Task: estimate the r2SCAN+U, by a search for non-collinear orders result for LuMnFeO4 in R3m.
Answer: net moment μ_net with unconstrained spin directions 0.00 μB per formula unit

Q: What does r2SCAN+U, by a search for non-collinear orders give for FeSc2AlO6 in P-6m2?
A: The net moment μ_net with unconstrained spin directions is 0.00 μB per formula unit.

Q: What does r2SCAN, by a search for non-collinear orders give for cadmium zinc manganese sulfide (CdZn2MnS4) in P3m1, No. 156?
A: The net moment μ_net with unconstrained spin directions is 0.00 μB per formula unit.